First-principles data

revPBE gives Ba3NiTa2O9 (P-3m1) a unit-cell volume (15 atoms) of 212.2 Å³ and a volume per atom of 14.15 Å³.
r2SCAN+U+rVV10 gives LiMnTiCl6 (P312) a unit cell volume of 198.4 Å³ and a number of formula units Z of 1.
r²SCAN gives Ca2ZnGa3 (P-6m2) a unit cell volume of 130.3 Å³ and a number of formula units Z of 1.
PBEsol predicts that SrAlInSnO6 (R3) has a cell volume V (hexagonal axes) of 365.2 Å³ and a number of atoms in the cell of 30.
r2SCAN+SOC gives YScPt2 (Fm-3m) a conventional cell volume (16 atoms) of 310.9 Å³ and a volume per atom of 19.43 Å³.
PET-OMat-S (machine-learned potential) gives RuIr2 (P-3m1) a unit cell volume (Z = 1) of 42.79 Å³.
PBEsol gives Au2ZnSiS4 (I-4) a cell volume V of 318.5 Å³ and a number of atoms in the cell of 16.
r²SCAN predicts that TaPt9Sn2 (P4/mmm) has a unit cell volume (12 atoms) of 193.6 Å³.
PBEsol gives wolframite NiWO4 (remark: not the ground state) a conventional cell volume (Z = 2) of 124.7 Å³ and a volume per atom of 10.39 Å³.
MACE-MPA-0 (machine-learned potential) gives Mo2TaW2N5 (P3m1) a unit cell volume of 101.3 Å³, a number of formula units Z of 1 and a volume per atom of 10.13 Å³.
r2SCAN+rVV10 predicts that Rb2Pb2BiSb (P3m1) has a volume of the conventional unit cell (6 atoms) of 243.4 Å³ and a volume per atom of 40.56 Å³.
r²SCAN gives W2InC (P63/mmc) a conventional cell volume (8 atoms) of 117.1 Å³ and a volume per atom of 14.64 Å³.